Task: estimate the DFT-r2SCAN result for Nd$_{2}$Ti$_{2}$O$_{5}$Se$_{2}$ [I4/mmm] (remark: 4f moments left out).
Answer: magnetic moment 0.00 μB/formula unit

Task: estimate the r²SCAN+U result for Fe$_{3}$O$_{2}$F$_{5}$ [P2$_{1}$/c].
Answer: net moment 0.00 μB/formula unit

Task: estimate the r²SCAN+rVV10 result for Y$_{2}$AsI$_{2}$ [P$\bar{3}$m1].
Answer: magnetic moment 0.00 μB/formula unit

Task: estimate the DFT-PBEsol result for Co$_{6}$SiGe [Fm$\bar{3}$m] (remark: another spin order may be lower).
Answer: total spin moment 2.64 μB/formula unit